RbK5P2 (P3m1); DFT-LDA; conventional cell volume 261.5 Å³; number of formula units Z 1
NaNCO (R3m); PET-OMAD-S (machine-learned potential); conventional cell volume (hexagonal axes) 171.6 Å³; number of formula units Z 3
TaNbC2 (P63/mmc); DFT (r2SCAN); conventional cell volume 93.60 Å³; number of formula units Z 2; volume per atom 11.70 Å³
osmium dioxide (P4$_{2}$/mnm); DFT (PBEsol); conventional cell volume 63.82 Å³; number of formula units Z 2
NaLi3SiO4 (I41/a); DFT (r2SCAN); conventional cell volume (Z = 16) 1447 Å³
LaMnRhO$_{4}$ (P-1); r2SCAN+U; conventional cell volume 353.1 Å³; number of atoms in the cell 28
K2NiF4-type Ba$_{2}$ZrO$_{4}$; DFT (r2SCAN); conventional cell volume (Z = 2) 237.3 Å³
SrCu$_{2}$Cd (R-3m); DFT (PBEsol); conventional cell volume (hexagonal axes) 264.3 Å³; number of atoms in the cell 12
Pb$_{4}$CdTe$_{5}$ (C2/m); hybrid DFT (HSE06); conventional cell volume (Z = 2) 663.8 Å³
CsKPH (P3m1); r2SCAN+rVV10; conventional cell volume (Z = 1) 118.7 Å³
Ag$_{12}$Te$_{6}$Se (R-3); DFT (r2SCAN); conventional cell volume (hexagonal axes) 1347 Å³; number of atoms in the cell 57; volume per atom 23.64 Å³
Y2Ga2Se (R-3m); TM; conventional cell volume (hexagonal axes, 15 atoms) 326.2 Å³; volume per atom 21.75 Å³